[G₀W₀@r²SCAN] Ra2CdAs2 (radium cadmium arsenide) in Ibam, start: r²SCAN: G0W0-corrected r2SCAN minimum direct band gap = 1.46 eV, energy difference between the lowest direct and fundamental quasiparticle gaps (G₀W₀, r²SCAN starting point) = 0.07 eV